Simulation summary

Within PBEsol, AgNa2 (space group I4/mcm) is found to have a logarithmic mean energy of the phonons that couple of 9.0 meV and a product of λ and the phonons' mean square energy of 28 meV².